Simulation summary

compound	space group	system	method	result
Pb2SnI6	R-3m	-	rVV10	softest optical mode frequency at q = 0 (negative if unstable) 15.16 cm-1
VTi$_{2}$Si$_{3}$C$_{6}$	P3m1	uniaxially strained by -1% along [11$\bar{2}$0]	optB88-vdW	electronic DOS in a window of about ±0.4 eV centered on the Fermi energy 0.303 states/eV per atom